orthorhombic InV₂O₅ (space group Cmcm, #63) / r²SCAN / net magnetic moment 3.00 μB per formula unit